- tetragonal Sr2Mn2OSe2F2 in I4/mmm: DFT-r2SCAN CBM effective mass 1.30 m0
- tetragonal Hf2GeSiO8 in I-4, under biaxial strain of +0.5% in the (001) plane: DFT-PBEsol CBM effective mass 1.22 m0
- monoclinic InAtBr in Cm: r²SCAN+rVV10 CBM effective mass 0.98 m0
- AuNb(PO4)2 in C2/m: DFT-r2SCAN CBM effective mass 1.40 m0
- Cs4Ce3YS8 in R-3m: r²SCAN+rVV10 CBM effective mass 0.66 m0
- Na5LiO6 in Cm: DFT-PBEsol CBM effective mass 0.99 m0
- monoclinic Na2Sc2USe6 in C2/m: r²SCAN+rVV10 CBM effective mass 12.00 m0
- tetragonal BaCaMnO4 in I4mm, under uniaxial strain of +1% in the [001] direction: DFT-PBEsol (remark: doubtful) CBM effective mass 0.40 m0
- Fr3KBr4 in Cmmm, +3% uniaxial strain along [010], other dimensions held: v2-sregTM CBM effective mass 0.38 m0
- trigonal SnMn2F6 in P-31m: DFT-PBEsol CBM effective mass 0.62 m0
- cubic ScHO in F-43m: DFT-r2SCAN CBM effective mass 0.93 m0
- monoclinic PuBrCl2 in Cc: r²SCAN+rVV10 CBM effective mass 10.00 m0
- orthorhombic MgSiAsP in I2_12_12_1, 1/1 superlattice: DFT-PBEsol CBM effective mass 0.34 m0
- monoclinic KAgZn3S3O in Cm: SOGGA CBM effective mass 0.20 m0
- cubic Ca3PbO5 in P-43m: DFT (LDA) CBM effective mass 0.32 m0
- orthorhombic OsI2F2 in Cmmm: r²SCAN+rVV10 CBM effective mass 3.00 m0